Sr4CoCuAg2N2 in I4/mmm by r2SCAN+rVV10 (remark: another spin order may be lower) -> M$_{tot}$ per f.u. 1.45 μB
Pd$_2$I$_3$Br in C222$_1$ by DFT (r2SCAN) -> M$_{tot}$ per f.u. 0.00 μB
MnCu$_4$S$_5$ in I$\bar{4}$ by BEEF-vdW (remark: other calculations of this phase find no net moment) -> M$_{tot}$ per f.u. 1.13 μB
Pb$_3$HfTiMnO$_9$ in P3m1 by mBJ (remark: another spin order may be lower) -> M$_{tot}$ per f.u. 3.0 μB
KDyS$_2$ in R$\bar{3}$m by rev-vdW-DF2 (remark: 4f moments left out) -> M$_{tot}$ per f.u. 0.00 μB
LiTlBi$_2$ in P4/mmm by r2SCAN+rVV10 -> M$_{tot}$ per f.u. 0.00 μB
Pd$_3$Cd$_2$Se$_2$ in R$\bar{3}$m by r2SCAN+rVV10 -> M$_{tot}$ per f.u. 0.00 μB
OsB in P$\bar{6}$m2 by hybrid DFT (HSE06) -> M$_{tot}$ per f.u. 0.00 μB
Tm$_6$Fe$_2$Al in Immm by DFT (r2SCAN) (remark: 4f moments left out) -> M$_{tot}$ per f.u. 2.51 μB
(BrF$_5$)(ClF$_5$) in Cm by r2SCAN+rVV10 -> M$_{tot}$ per f.u. 0.00 μB
Fe3N in P6322 by hybrid DFT (HSE06) -> M$_{tot}$ per f.u. 9.69 μB
Cd$_3$MgCu$_2$O$_6$ in P31m by hybrid DFT (HSE06) (remark: another spin order may be lower) -> M$_{tot}$ per f.u. 2.00 μB
CoNi$_5$ in Cmmm by DFT (r2SCAN) -> M$_{tot}$ per f.u. 5.59 μB
TiWO$_5$ in P2$_1$2$_1$2$_1$ by r2SCAN+rVV10 -> M$_{tot}$ per f.u. 0.00 μB
K$_3$CdFe$_2$F$_9$ in P4/mmm by PBE+U -> M$_{tot}$ per f.u. 0.00 μB
Cu$_3$Mo$_2$O$_{10}$ in P2$_1$/c by DFT (r2SCAN) -> M$_{tot}$ per f.u. 1.00 μB
BaCo3(CO3)4 in R3 by r2SCAN+U -> M$_{tot}$ per f.u. 0.00 μB
GdY2Ni3Ga in Cmcm by PBE+U (remark: another spin order may be lower) -> M$_{tot}$ per f.u. 7.20 μB
LiNi5O5F in P4/mmm by DFT (r2SCAN) -> M$_{tot}$ per f.u. 0.00 μB
Zn$_2$FeTi$_2$AsP$_6$O$_{24}$ in R3 by r2SCAN+U (remark: the magnetic order is undecided) -> M$_{tot}$ per f.u. 5.00 μB
Ag$_2$In$_2$SeS$_3$ in C2 by rev-vdW-DF2 -> M$_{tot}$ per f.u. 0.00 μB
cubic Laves phase ErAl$_2$ by DFT (r2SCAN) (remark: 4f moments left out) -> M$_{tot}$ per f.u. 0.00 μB
CaMg$_2$F$_6$ in C2/m by DFT (r2SCAN) -> M$_{tot}$ per f.u. 0.00 μB
Ti3GeC2 in P63/mmc by SCAN -> M$_{tot}$ per f.u. 0.00 μB
LuYFe$_4$ in F$\bar{4}$3m by DFT (PBE) -> M$_{tot}$ per f.u. 6.27 μB
Y$_4$Co$_4$Ga in C2/m by r2SCAN+rVV10 (remark: the magnetic order is undecided) -> M$_{tot}$ per f.u. 0.00 μB
Lu$_2$AuHg in Fm$\bar{3}$m by DFT (r2SCAN) -> M$_{tot}$ per f.u. 0.00 μB
RbMnSe2 in I-4m2 by SCAN+rVV10 -> M$_{tot}$ per f.u. 4.0 μB
MnIrCoSn in F$\bar{4}$3m by hybrid DFT (HSE06) -> M$_{tot}$ per f.u. 5.54 μB
Heusler Co2MnGa in Fm-3m by DFT (LDA) -> M$_{tot}$ per f.u. 4.05 μB
Ca$_3$Ce$_3$Sn$_2$ in Pmmm by revPBE (remark: another spin order may be lower) -> M$_{tot}$ per f.u. 3.97 μB
Ba2Sn in Fm-3m by DFT (r2SCAN) -> M$_{tot}$ per f.u. 0.00 μB